Computed values

Q: What does r2SCAN with HSE06's shift give for amorphous Sb13Ge9S78 (remark: a learned potential made the glass; this method failed a lab check: Tauc gap, between like materials)?
A: The calculated Tauc gap is 2.016 eV.

Task: estimate the HSE result for trigonal PmPdSbO6 [P-31c] (remark: 4f levels left out).
Answer: calculated band gap 3.60 eV

Task: estimate the GGA-PBEsol result for trigonal LaAuZnP2 [P3m1] (lattice parameters set to LaAuZnAs2 values).
Answer: lowest optical phonon at the zone centre (negative if imaginary) 50.66 cm⁻¹

Task: estimate the HSE result for monoclinic Co(IO3)2 [P21].
Answer: electronic permittivity 3.82, refractive index 1.96, birefringence 0.188, reflectance below the gap 0.104 and electronic polarisability 15.3 Å³ per formula unit

Task: estimate the r²SCAN result for tetragonal Sc3Bi [I4/mmm].
Answer: colour CIELAB (L*) 75, colour CIELAB (a*) -3, colour CIELAB (b*) 6 and colour CIELAB (C*) 7

Q: What does r²SCAN give for tetragonal SrPd2PtAs [P4/nmm]?
A: The permittivity at 633 nm (ε1) is -1.0 and the permittivity at 633 nm (ε2) is 17.

Q: What does r2SCAN+U give for rhombohedral CoIrF6 [R-3]?
A: The electron effective mass is 16.00 electron masses.

Q: What does r²SCAN give for hexagonal Ta2AgAl3 [P63/mmc]?
A: The electrons per atom (filled shells, Ta 5d) is 4.2, the band centre from the Fermi level (filled shells, Ta 5d) is -1.98 eV, the electrons per atom (filled shells, Ag 4d) is 9.6, the band centre from the Fermi level (filled shells, Ag 4d) is -6.54 eV, the electrons per atom (filled shells, Al 3p) is 2.4 and the band centre from the Fermi level (filled shells, Al 3p) is -4.08 eV.

Q: What does r²SCAN give for monoclinic RuPN [Cm]?
A: The density is 6.990 g/cm³, the mean distance to the nearest neighbour is 1.834 Å, the lattice constant a is 9.087 Å, the lattice constant b is 5.644 Å, the lattice constant c is 5.411 Å and the β of the conventional cell is 90.25 °.

Q: What does r2SCAN+rVV10 give for tetragonal BaRuInP [P4/nmm]?
A: The unscreened plasma energy of free electrons is 4.88 eV, the least unscreened plasma energy over polarisations is 1.21 eV, the lowest plasmon is 10.88 eV, the plasmonic quality −ε1/ε2 at 633 nm is 0.50, the sunlight absorbed by an opaque piece is 42 % and the daylight through a 10 nm film is 46 %.

Task: estimate the r2SCAN+rVV10 result for CsSb2 [C2/m].
Answer: distance to the next valence band 0.72 eV

Q: What does r²SCAN give for the B_Si defect in amorphous Si3N4 (site-averaged) (remark: the same calculation in HSE06 failed its lab check in oxides; a learned potential made the glass)?
A: The transition level above valence band (0/-1) is 0.30 eV.

Task: estimate the r2SCAN shifted to the HSE06 gap result for tetragonal YSbO4 [I41/a].
Answer: onset of direct absorption at 1 per μm 4.45 eV, calculated onset above band gap 0.02 eV, onset of direct absorption at 10 per μm 5.03 eV, direct absorption at 589 nm 0.00 per μm and efficiency of an ideal solar cell 0.5 μm thick by direct absorption 0.0 %

Task: estimate the r²SCAN result for trigonal La2Pd12As7 [P-3].
Answer: formation energy -0.70 eV per atom

Task: estimate the r²SCAN result for monoclinic SrMg2Zn2 [C2/m].
Answer: plasma frequency 5.10 eV, rms Fermi velocity 6.43 ×10⁵ m/s, resistivity times mean free path 13.3 ×10⁻¹⁶ Ω m², lowest plasma frequency 4.27 eV, highest plasma frequency 5.88 eV and resistivity times mean free path along best axis 10.7 ×10⁻¹⁶ Ω m²

Q: What does r²SCAN give for tetragonal MgFeGa [P4/nmm]?
A: The mean Bader charge (Mg) is 1.55 e, the mean Bader charge (Fe) is -0.19 e and the mean Bader charge (Ga) is -1.36 e.

Task: estimate the r2SCAN+rVV10 result for cubic Cs4PaU3S12 [Im-3m].
Answer: nearest neighbours (U–S) 2.61 Å, nearest neighbours (Pa–S) 2.63 Å and nearest neighbours (Cs–S) 3.70 Å

Task: estimate the PET-OMat-S (machine-learned potential) result for cubic ScRhNiLi [F-43m].
Answer: formation energy -0.42 eV per atom

Q: What does r2SCAN+rVV10 give for monoclinic LiCaI3 [P21/m]?
A: The bulk over shear modulus is 2.15, the longitudinal sound speed is 2.24 km/s, the transverse sound speed is 1.20 km/s, the mean sound speed is 1.34 km/s, the Debye temperature is 120 K and the minimum lattice thermal conductivity is 0.23 W/(m K).

Task: estimate the r²SCAN result for recoil-free γ-ray resonance absorption by tin-119 in monoclinic Ca2Ga3Sn [Cm].
Answer: isomer shift against CaSnO3 or SnO2 (Sn) 2.01 mm/s, quadrupole splitting (Sn) -0.64 mm/s, field gradient Vzz (Sn) 7.48 ×10²¹ V/m² and field gradient's asymmetry (Sn) 0.41

Q: What does r²SCAN give for trigonal K2Al2Sb2O7 [P-3m1] (evaluated at temperature T = 300 K)?
A: The frequency below which heat is carried (50%) is 62 cm-1.

Task: estimate the r2SCAN with HSE06 band edges result for the Mg_i defect in monoclinic Mg5CdO6 [C2/m] (in the growth regime where the defect forms most readily) (remark: further charges may be stable).
Answer: formation energy with Fermi level at valence band top (charge +2) 1.97 eV

Q: What does r²SCAN give for LaNiCuIn2 [P4/nmm]?
A: The wavelength (dip in reflectance) is 390 nm and the reflectance (dip in reflectance) is 35 %.

Task: estimate the r2SCAN+rVV10 result for triclinic Rb4Ga2S5 [P-1].
Answer: energy above hull 4 meV/atom, cohesive energy 3.55 eV/atom and density 3.38 g/cm³